Compound & Space group & System & Theory & Result \\
\hline
6H-SiC & P63mc & +2.4% biaxial strain in the (0001) plane, other dimensions held & PBEsol & energy relative to the unstrained cell 21.28 meV/atom; mean in-plane stress, positive in tension 13.10 GPa \\
PdCd$_{2}$K$_{3}$F$_{9}$ & P$\bar{3}$m1, no. 164 & - & r2SCAN & nearest neighbours (Pd–F) 2.15 Å; nearest neighbours (Cd–F) 2.18 Å; nearest neighbours (K–F) 3.00 Å \\